First-principles data

Within r2SCAN+U+rVV10, SnMnPb2Br8 in P2/m, #10 is found to have a unit-cell volume of 396.5 Å³ and a number of atoms in the cell of 12.
PbSeS in P-4m2, #115 was studied in vdW-DF-cx (remark: doubtful: it relaxed to a cell whose proportions differ from the given one's by over 8%), where its unit-cell volume equals 169.2 Å³ and its number of formula units Z equals 2.
HgPtTi in P4/nmm, #129 was studied in MACE-MPA-0 (machine-learned potential), where its unit-cell volume equals 109.2 Å³, its number of formula units Z equals 2 and its volume per atom equals 18.21 Å³.
Within GGA-PBEsol, In4Pd3Au in P3m1, #156 is found to have a unit-cell volume (8 atoms) of 150.9 Å³ and a volume per atom of 18.87 Å³.
Within r2SCAN+D3(BJ), C10H2Cl2O2S2 in P2_1/c, #14 is found to have a unit-cell volume of 1002 Å³ and a number of atoms in the cell of 72.
Within r²SCAN, Zn7Au4La3 in C2/m, #12 is found to have a unit-cell volume of 561.4 Å³, a number of formula units Z of 2 and a volume per atom of 20.05 Å³.
Within OFR2, aluminum tantalate in F-43m, #216 is found to have a unit-cell volume of 570.2 Å³ and a number of formula units Z of 4.
Within PET-OMAD-S (machine-learned potential), ZnIr2S4 in Fd-3m is found to have a unit-cell volume of 978.5 Å³ and a number of atoms in the cell of 56.
Within GGA-PBEsol, wurtzite magnesium selenide is found to have a unit-cell volume (4 atoms) of 104.6 Å³ and a volume per atom of 26.14 Å³.
Within GGA-PBE, NbMo in Cmmm is found to have a unit-cell volume (Z = 6) of 202.5 Å³.
Within GGA-PBEsol, L10 CoPt in P4/mmm is found to have a unit-cell volume (Z = 1) of 25.85 Å³.
PdNi4Hf in F-43m, #216 was studied in r²SCAN, where its unit-cell volume equals 301.9 Å³ and its number of formula units Z equals 4.
Within PBE+D3, Al2PSb in P-4m2, #115 is found to have a unit-cell volume of 99.21 Å³ and a number of formula units Z of 1.
Within MACE-MPA-0+D3(BJ) (machine-learned potential), MgCdZn2Se2S2 in C2 is found to have a unit-cell volume of 371.2 Å³ and a number of formula units Z of 2.
Au2InSn2 in P63/mmc was studied in GGA-PBEsol, where its unit-cell volume equals 233.9 Å³, its number of atoms in the cell equals 10 and its volume per atom equals 23.39 Å³.
Within PBE+U, filled skutterudite Fe4EuSb12 is found to have a unit-cell volume of 781.0 Å³ and a number of formula units Z of 2.